Computed values

* N6Ta5Ti (Imm2, No. 44): DFT (r2SCAN) unit-cell volume (24 atoms) 269.6 Å³
* AlPt2 (I4/mmm, No. 139): MS0 unit-cell volume (6 atoms) 85.27 Å³, volume per atom 14.21 Å³
* Li2Se4SnZn (Pc, No. 7): hybrid DFT (HSE06) unit-cell volume (16 atoms) 397.8 Å³
* CaCoNiSi2 (I-4m2, No. 119): PET-OMat-S (machine-learned potential) volume of the conventional unit cell 151.4 Å³, number of atoms in the cell 10
* NiRu (Pm-3m, No. 221): PET-OMat-S (machine-learned potential) unit cell volume 24.66 Å³, number of formula units Z 1
* GaInSe2 (I222, No. 23): MACE-MPA-0 (machine-learned potential) unit-cell volume 427.8 Å³, number of atoms in the cell 16
* InKSe2 (C2/c, No. 15): AM05 volume of the unit cell 2076 Å³, number of formula units Z 16
* C2O6Ta (P-4, No. 81): r2SCAN+rVV10 unit-cell volume 467.3 Å³, number of atoms in the cell 36
* AlILiP (R3m, No. 160): DFT-LDA volume of the unit cell (hexagonal axes) 295.8 Å³, number of formula units Z 3, volume per atom 24.65 Å³
* SnTe3 (P4/nmm): SG4 unit cell volume (8 atoms) 243.4 Å³, volume per atom 30.43 Å³
* AgGeLiO3 (P2_1, No. 4): DFT (PBE) cell volume V (Z = 2) 154.8 Å³
* Pb2SSe (R-3m, No. 166): DFT-LDA conventional cell volume (hexagonal axes) 313.2 Å³, number of formula units Z 3
* CsF6Tc (R-3m, No. 166): DFT (PBEsol) volume of the conventional unit cell (hexagonal axes, 24 atoms) 444.6 Å³
* Se4TiZr (Pmmn, No. 59): DFT-LDA (remark: doubtful: it relaxed to a cell whose proportions differ from the given one's by over 8%) unit cell volume 282.0 Å³, number of formula units Z 2
* Cd2O3Zn (Cmc2_1, No. 36): SevenNet-0+D3(BJ) (machine-learned potential) unit cell volume (24 atoms) 359.4 Å³
* BaBi2HfO6 (R3, No. 146): DFT (PBEsol) unit cell volume (hexagonal axes) 479.8 Å³, number of formula units Z 3, volume per atom 15.99 Å³
* NaNSiO (R3m): DFT (r2SCAN) cell volume (hexagonal axes, Z = 3) 196.0 Å³
* HgSe (Pmmn): Stillinger-Weber (force field) volume of the conventional unit cell (12 atoms) 387.2 Å³, volume per atom 32.27 Å³
* AuNb3 (Pm-3n, No. 223): HISS unit cell volume 140.6 Å³, number of atoms in the cell 8
* S5Se3Ta4 (Cm, No. 8): HSE06+D3(BJ) unit cell volume 458.5 Å³, number of formula units Z 2, volume per atom 19.11 Å³
* AlMo6Rh (Pm-3, No. 200): HSE12s conventional cell volume 118.5 Å³, number of atoms in the cell 8, volume per atom 14.82 Å³
* BCl4Tl (P-1, No. 2): r2SCAN+rVV10 unit cell volume (24 atoms) 640.6 Å³
* La2AsO4(N3) (P-1): r2SCAN+rVV10 unit-cell volume (Z = 2) 338.0 Å³, volume per atom 16.90 Å³
* Ba4TiIr2O12 (R-3m): DFT (r2SCAN) unit-cell volume (hexagonal axes, Z = 3) 857.9 Å³, volume per atom 15.05 Å³